Computed values

[r2SCAN] scandium hafnium nitride (ScHf5N4) [C2/m, No. 12]: E_hull = 78 meV per atom, cohesive energy (E_coh) = 7.09 eV/atom, N(EF) = 0.33 per eV per atom, γ_band = 7.8 mJ/(mol K²), volumetric mass density = 11.9 g cm⁻³, formation enthalpy with spin-orbit coupling = -1.587 eV/atom
[r2SCAN] rhodium vanadium germanide (Rh2VGe) [Cmcm, No. 63]: E_hull = 31 meV per atom, cohesive energy (E_coh) = 5.36 eV/atom, N(EF) = 0.62 per eV per atom, γ_band = 5.88 mJ/(mol K²), volumetric mass density = 9.75 g cm⁻³
[r2SCAN] Au5Sn with 4/20 substitution of Au atoms by Cu: (V_compound − V_elements)/V_elements = -3.98 %, heat of formation = -0.0268 eV/atom, energy with respect to the most stable combination of other phases = 0.0559 eV/atom
[r²SCAN+rVV10] Ba5TeSe4 [Immm, No. 71]: heat capacity at 50 K and constant volume = 141 J/(mol K), heat capacity at 100 K and constant volume = 213 J/(mol K), heat capacity at 200 K and constant volume = 239 J/(mol K), heat capacity at 298 K and constant volume = 245 J/(mol K), heat capacity at 600 K and constant volume = 248 J/(mol K), heat capacity at 1000 K and constant volume = 249 J/(mol K)
[PBEsol+DMFT] Ni-Ag-Al compound Ni6AgAl2 [Fmmm, No. 69]: Sommerfeld coefficient γ = 24.345 mJ/(mol K²)
[r2SCAN] calcium indium germanide (Ca4InGe3) [Pmm2, No. 25]: E_hull = 11 meV per atom, cohesive energy (E_coh) = 3.51 eV/atom, N(EF) = 0.20 per eV per atom, γ_band = 3.84 mJ/(mol K²), volumetric mass density = 3.90 g cm⁻³
[PBEsol+DMFT] vanadium molybdenum phosphide (VMoP2) [Pmc2_1, No. 26], SL with (m, n) = (2, 2): Sommerfeld coefficient γ = 6.256 mJ/(mol K²)
[r2SCAN] ScHfCu10 [Pmmm]: E_hull = 68 meV per atom, cohesive energy (E_coh) = 4.19 eV/atom, N(EF) = 0.66 per eV per atom, γ_band = 18.6 mJ/(mol K²), volumetric mass density = 8.77 g cm⁻³, formation enthalpy with spin-orbit coupling = -0.082 eV/atom